First-principles data

compound & space group & case & functional & result \\
\hline
ordered Ba0.8Sr0.2 & I4/m & - & r2SCAN & distance to the convex hull 22 meV/atom; atomisation energy per atom 1.99 eV per atom; total density of states (TDOS) at E_F 0.82 per eV per atom; γ_band 1.94 mJ/(mol K²); volumetric mass density 3.25 g/cc \\
La6UO12 & R-3 & - & r2SCAN & vibrational entropy at 50 K 36 J/(mol K); vibrational entropy at 100 K 127 J/(mol K); vibrational entropy at 200 K 315 J/(mol K); vibrational entropy at 298 K 464 J/(mol K); vibrational entropy at 600 K 766 J/(mol K); vibrational entropy at 1000 K 1001 J/(mol K) \\
Zr4Al3C6 & P63/mmc & - & r2SCAN & distance to the convex hull 0.0 meV/atom; atomisation energy per atom 6.83 eV per atom; total density of states (TDOS) at E_F 0.07 per eV per atom; γ_band 2.2 mJ/(mol K²); volumetric mass density 5.36 g/cc \\
ZrV2CN2 & Imm2 & with the lattice vectors of ZrNb2CN2 & PBEsol+DMFT & γ 19.296 mJ/(mol K²) \\
MgNi5P2 (010) & Immm & film thickness 6.4 Å & PBEsol+DMFT & γ 24.152 mJ/(mol K²) \\
KAuSe & Cmcm & - & PBEsol & lowest Γ-point phonon frequency excluding acoustic modes (imaginary reported as negative) 11.30 1/cm; α_V/3 (300 K) 36.94 ×10⁻⁶ K⁻¹; Grüneisen parameter at 300 K 1.116; C_P(T = 300 K) 75.42 J/(mol K); standard entropy at 298.15 K 146.73 J/(mol K) \\
VRuCoAg & Pmmm & - & PBEsol+DMFT & γ 38.220 mJ/(mol K²) \\
C3H9AlCl3P & P21/m & - & r2SCAN+rVV10 & vibrational entropy at 50 K 42 J/(mol K); vibrational entropy at 100 K 105 J/(mol K); vibrational entropy at 200 K 207 J/(mol K); vibrational entropy at 298 K 282 J/(mol K); vibrational entropy at 600 K 454 J/(mol K); vibrational entropy at 1000 K 612 J/(mol K) \\